Calculated properties

W4B3 (C2/m) by r2SCAN -> energy above the convex hull 106 meV per atom, cohesive energy of the solid 7.43 eV per atom, density of states at the Fermi level 0.45 per eV per atom, Sommerfeld constant without mass enhancement 7.42 mJ/(mol K²), D_calc 15.84 g/cm^3, energy of formation including the spin-orbit interaction -0.206 eV per atom
Mg3Rh3Si8 (F-43m, #216) by r2SCAN -> energy above the convex hull 39 meV per atom, cohesive energy of the solid 4.64 eV per atom, density of states at the Fermi level 0.39 per eV per atom, Sommerfeld constant without mass enhancement 12.9 mJ/(mol K²), D_calc 4.47 g/cm^3
LaPd8Ga4 (I4/mmm, #139) by r2SCAN -> energy above the convex hull 58 meV per atom, cohesive energy of the solid 4.39 eV per atom, density of states at the Fermi level 0.44 per eV per atom, Sommerfeld constant without mass enhancement 13.5 mJ/(mol K²), D_calc 10.05 g/cm^3
GdFe2AsN (Cmcm, #63) by r2SCAN -> energy above the convex hull 1 meV per atom, cohesive energy of the solid 4.99 eV per atom, density of states at the Fermi level 0.29 per eV per atom, Sommerfeld constant without mass enhancement 3.45 mJ/(mol K²), D_calc 8.31 g/cm^3
YPd2 (Cmcm, #63) by r2SCAN -> energy above the convex hull 68 meV per atom, cohesive energy of the solid 4.95 eV per atom, density of states at the Fermi level 0.37 per eV per atom, Sommerfeld constant without mass enhancement 2.64 mJ/(mol K²), D_calc 8.90 g/cm^3
MgTiAu2 (Pmmm, #47) by r2SCAN -> energy above the convex hull 22 meV per atom, cohesive energy of the solid 3.83 eV per atom, density of states at the Fermi level 0.52 per eV per atom, Sommerfeld constant without mass enhancement 4.84 mJ/(mol K²), D_calc 11.24 g/cm^3, energy of formation including the spin-orbit interaction -0.546 eV per atom
Ni4Rh3Ir2 (C2/m) by r2SCAN -> energy above the convex hull 55 meV per atom, cohesive energy of the solid 5.42 eV per atom, density of states at the Fermi level 1.13 per eV per atom, Sommerfeld constant without mass enhancement 23.94 mJ/(mol K²), D_calc 13.45 g/cm^3, energy of formation including the spin-orbit interaction 0.033 eV per atom
ScCu5Sn2 (P4/mmm, #123) by r2SCAN -> energy above the convex hull 125 meV per atom, cohesive energy of the solid 3.86 eV per atom, density of states at the Fermi level 0.32 per eV per atom, Sommerfeld constant without mass enhancement 6.08 mJ/(mol K²), D_calc 8.13 g/cm^3, energy of formation including the spin-orbit interaction -0.101 eV per atom
Sr3Au4Zn4 (Immm, #71) by r2SCAN -> energy above the convex hull 0.0 meV per atom, cohesive energy of the solid 2.87 eV per atom, density of states at the Fermi level 0.49 per eV per atom, Sommerfeld constant without mass enhancement 12.8 mJ/(mol K²), D_calc 8.47 g/cm^3, energy of formation including the spin-orbit interaction -0.609 eV per atom
Zr2Ni2Zn (P4/mbm, #127) by r2SCAN -> energy above the convex hull 11 meV per atom, cohesive energy of the solid 4.87 eV per atom, density of states at the Fermi level 0.77 per eV per atom, Sommerfeld constant without mass enhancement 9.05 mJ/(mol K²), D_calc 7.57 g/cm^3
Pd6AlSn (P4/mmm, #123) by r2SCAN -> energy above the convex hull 32 meV per atom, cohesive energy of the solid 4.48 eV per atom, density of states at the Fermi level 0.65 per eV per atom, Sommerfeld constant without mass enhancement 12.24 mJ/(mol K²), D_calc 10.66 g/cm^3, energy of formation including the spin-orbit interaction -0.540 eV per atom
ZrPd2Pt8 (C2/m, #12) by r2SCAN -> energy above the convex hull 18 meV per atom, cohesive energy of the solid 5.82 eV per atom, density of states at the Fermi level 1.14 per eV per atom, Sommerfeld constant without mass enhancement 29.6 mJ/(mol K²), D_calc 18.01 g/cm^3, energy of formation including the spin-orbit interaction -0.414 eV per atom
La2Mg3Ag4 (Cmce) by r2SCAN -> energy above the convex hull 62 meV per atom, cohesive energy of the solid 2.92 eV per atom, density of states at the Fermi level 0.71 per eV per atom, Sommerfeld constant without mass enhancement 15.12 mJ/(mol K²), D_calc 6.17 g/cm^3
Ta4NbIn (C2/m, #12) by r2SCAN -> energy above the convex hull 63 meV per atom, cohesive energy of the solid 6.76 eV per atom, density of states at the Fermi level 0.69 per eV per atom, Sommerfeld constant without mass enhancement 9.72 mJ/(mol K²), D_calc 13.86 g/cm^3, energy of formation including the spin-orbit interaction 0.012 eV per atom
LaY3Pd4 (Pm, #6) by r2SCAN -> energy above the convex hull 9 meV per atom, cohesive energy of the solid 4.98 eV per atom, density of states at the Fermi level 0.66 per eV per atom, Sommerfeld constant without mass enhancement 12.40 mJ/(mol K²), D_calc 7.49 g/cm^3
Ba2Sr3Ge4 (P21/c, #14) by r2SCAN -> energy above the convex hull 17 meV per atom, cohesive energy of the solid 3.46 eV per atom, density of states at the Fermi level 0.59 per eV per atom, Sommerfeld constant without mass enhancement 12.51 mJ/(mol K²), D_calc 4.62 g/cm^3
Rb3Ce3MgS8 (R-3m, #166) by r2SCAN+rVV10 -> energy above the convex hull 57 meV per atom, cohesive energy of the solid 4.69 eV per atom, density of states at the Fermi level 0.91 per eV per atom, Sommerfeld constant without mass enhancement 32.2 mJ/(mol K²), D_calc 3.64 g/cm^3
W2Mo (I4/mmm, #139) by r2SCAN -> energy above the convex hull 2 meV per atom, cohesive energy of the solid 7.19 eV per atom, density of states at the Fermi level 0.43 per eV per atom, Sommerfeld constant without mass enhancement 3.03 mJ/(mol K²), D_calc 16.23 g/cm^3, energy of formation including the spin-orbit interaction 0.005 eV per atom
Ac2Ir5B4 (Fmmm, #69) by r2SCAN -> energy above the convex hull 2 meV per atom, cohesive energy of the solid 6.85 eV per atom, density of states at the Fermi level 0.22 per eV per atom, Sommerfeld constant without mass enhancement 5.7 mJ/(mol K²), D_calc 14.64 g/cm^3, energy of formation including the spin-orbit interaction -0.705 eV per atom
Cu2NbGe (P4/mmm) by r2SCAN -> energy above the convex hull 124 meV per atom, cohesive energy of the solid 4.66 eV per atom, density of states at the Fermi level 0.38 per eV per atom, Sommerfeld constant without mass enhancement 3.56 mJ/(mol K²), D_calc 8.65 g/cm^3
Sc2ZrCo (Imm2) by r2SCAN -> energy above the convex hull 62 meV per atom, cohesive energy of the solid 4.73 eV per atom, density of states at the Fermi level 0.75 per eV per atom, Sommerfeld constant without mass enhancement 7.04 mJ/(mol K²), D_calc 5.03 g/cm^3
TaNiRh2 (P4/mmm, #123) by r2SCAN -> energy above the convex hull 0.0 meV per atom, cohesive energy of the solid 6.43 eV per atom, density of states at the Fermi level 0.38 per eV per atom, Sommerfeld constant without mass enhancement 3.56 mJ/(mol K²), D_calc 13.48 g/cm^3, energy of formation including the spin-orbit interaction -0.557 eV per atom
YGa5Al (P4/mmm, #123) by r2SCAN -> energy above the convex hull 120 meV per atom, cohesive energy of the solid 3.35 eV per atom, density of states at the Fermi level 0.35 per eV per atom, Sommerfeld constant without mass enhancement 5.74 mJ/(mol K²), D_calc 5.74 g/cm^3
YAsSe (I4/mmm, #139) by r2SCAN -> energy above the convex hull 39 meV per atom, cohesive energy of the solid 4.79 eV per atom, density of states at the Fermi level 0.12 per eV per atom, Sommerfeld constant without mass enhancement 0.87 mJ/(mol K²), D_calc 6.02 g/cm^3